tetragonal Ag2AuZn (space group No. 139) was studied in r²SCAN, where its volume equals 16.4 Å³/atom. hexagonal La3IrPd2Sn3 (space group No. 189) was studied in r²SCAN, where its permittivity at 633 nm (ε1) equals 6.1 and its permittivity at 633 nm (ε2) equals 21. Within r²SCAN, AuNiO2 (space group R-3m) is found to have a lowest optical phonon at the zone centre (negative if imaginary) of 127.5 cm⁻¹. Within r²SCAN, cubic Zn4B6O12Te (space group No. 217) (at 300 K) is found to have a median speed (heat carriers) of 3.7 km/s. monoclinic CoGa2Br6Cl2 (space group No. 12) was studied in r2SCAN+U+rVV10, where its electron density of states mass equals 23 m_e, its effective density of conduction states at 300 K equals 2.7e+21 per cm³, its distance to the next conduction band of its spin equals 0.34 eV, its hole mass equals 3.3 m_e, its hole density of states mass equals 3.3 m_e and its effective density of valence states at 300 K equals 1.5e+20 per cm³. Within r2SCAN+rVV10, monoclinic Na2PuGeSe4 (space group No. 10) is found to have an energy above hull of 74 meV/atom, a cohesive energy of 3.79 eV/atom, a density of 5.70 g/cm³ and a formation energy with spin-orbit coupling of -1.189 eV/atom. the (110) monoclinic RuOsTe4 surface (space group No. 10) (12.8 Å film) was studied in SG4, where its surface electron affinity equals 4.11 eV. Within r²SCAN, Y3RhIn5 (space group P-62m) is found to have a superconducting temperature at other mu star (0.10) of 0.00 K and a superconducting temperature at other mu star (0.16) of 0.00 K. Within r²SCAN, Ti3Ni4Al2 (space group P-3m1) is found to have a bulk modulus of 165 GPa. tetragonal Sc2RuRh (space group No. 123) was studied in r²SCAN, where its field gradient's asymmetry (Rh) equals 0.00. Within r²SCAN, orthorhombic La3PdGe3 (space group No. 44) is found to have a mean Bader charge (La) of 1.40 e, a mean Bader charge (Pd) of -0.97 e and a mean Bader charge (Ge) of -1.08 e. the (111) L12 FePd3 surface (space group No. 221) was studied in r²SCAN, where its surface energy equals 1.62 J/m2. Within r²SCAN, monoclinic Mg2Cu4SiGeS6Se2 (space group No. 8) is found to have an electron effective mass of 0.28 m_e. Within r²SCAN, rhombohedral Sc7NCl12 (space group No. 148) is found to have a resistivity times mean free path along worst axis of 455 ×10⁻¹⁶ Ω m² and a spin polarisation of current of 86 %. FeRhIr (space group I4mm) was studied in r²SCAN, where its sizes of spin moments (with spin-orbit coupling, Fe) equals 3.07 μB. Within SevenNet-l3i5+D3(BJ) (machine-learned potential), a neutral lithium vacancy (V_Li) in monoclinic Na2Li2HfO4 (space group No. 12) (27-atom cell, from the pure elements) is found to have a formation energy of 4.14 eV. Within r²SCAN, tetragonal CaZrP (space group No. 129) is found to have a permittivity at 633 nm (ε1) of 2.6 and a permittivity at 633 nm (ε2) of 10. BaVAs2O8 (space group P21/c) (at 300 K) was studied in r2SCAN+U, where its frequency below which heat is carried in 100 nm grains (50%) equals 42 cm-1 and its frequency below which heat is carried in 100 nm grains (90%) equals 327 cm-1. amorphous Ba–O–Bi–Si (11.2 at.% Ba, 61.4 at.% O, 9.1 at.% Bi and 18.3 at.% Si) was studied in r2SCAN+rVV10 (remark: a learned potential made the glass), where its density equals 5.10 g/cm³. rhombohedral Sr4RuO6 (space group No. 167) was studied in r²SCAN, where its formation energy equals -2.59 eV/atom. hexagonal Na3Sr3GaAs4 (space group No. 186) was studied in HSE, where its calculated least direct gap equals 1.07 eV and its calculated band gap with spin-orbit coupling equals 1.03 eV. Within r2SCAN+U, monoclinic BiGaCrO5 (space group No. 15) (remark: has imaginary modes; may be too low, without LO-TO splitting) is found to have a highest phonon frequency of 761 cm-1. Within PET-OMat-S (machine-learned potential), a substitutional iron impurity at the tungsten site (Fe_W) in hexagonal tungsten monocarbide (1 in 18) is found to have a substitution energy of 1.85 eV. Within r²SCAN, orthorhombic YAgInSn (space group No. 47) is found to have a quadrupole coupling size (In) of 199 MHz, a highest NQR line (In) of 32.1 MHz, a field gradient Vzz (Sn) of 23.3 ×10²¹ V/m² and a field gradient's asymmetry (Sn) of 0.30. La2Ni3Si (space group P63/mmc) was studied in r²SCAN, where its absorption of a small sphere in water (400 to 700 nm) equals 13 μm²/μm³ and its absorption of a small sphere in water (700 to 1350 nm) equals 4.1 μm²/μm³. A random alloy of Ti0.938V0.062O2 (space group Pbca) was studied in HSE, where its calculated band gap equals 2.98 eV. Within r2SCAN + spin-orbit coupling, electrons in Bi2S3 (space group C2/m) (remark: The undoped crystal's own electrons and holes change the coefficient by 10 μV/K or more up to 10¹⁸ per cm³ at 600 K and up to 10¹⁹ at 900 K, and the second set's often at heavier doping and lower temperature too. Those values hang on the gap, and on giving electrons and holes the same relaxation time. r2SCAN usually makes a gap too narrow. HSE06 gives these bands a gap of 0.62 eV) is found to have a highest power factor over relaxation time (300 K) of 2.8 ×10¹⁰ W/(m K² s), a highest power factor over relaxation time (600 K) of 7.8 ×10¹⁰ W/(m K² s) and a highest power factor over relaxation time (900 K) of 13 ×10¹⁰ W/(m K² s). Within r²SCAN, the (0001) surface of Ta3Te4 (space group P63/m) (7.1 Å film) is found to have a mean distance to the nearest neighbour of 2.724 Å, a distance between the film's outermost nuclei of 6.355 Å and a shortest distance between two atoms of 2.648 Å. triclinic V8O15 (space group No. 2) was studied in r2SCAN+U, where its largest atomic moment equals 1.35 μB, its magnetisation equals 0.50 T, its size of the spin polarisation at Fermi level equals 100 % and its lead of parallel spins over the best other order equals 7 meV per magnetic atom. Within r²SCAN, HoFeSi (space group P4/nmm) is found to have a field gradient Vzz (Fe) of -1.04 ×10²¹ V/m², a field gradient's asymmetry (Fe) of 0.00, a field gradient Vzz (Si) of 0.88 ×10²¹ V/m² and a field gradient's asymmetry (Si) of 0.00. Within r2SCAN with HSE06 band edges, the Mo2N/InAlP2(001) interface (remark: this method failed its lab check) is found to have an electron barrier of 1.26 eV and a hole barrier of 0.97 eV. Within r²SCAN, LiAgCuCl4 (space group Imma) is found to have an electron effective mass of 1.40 m_e.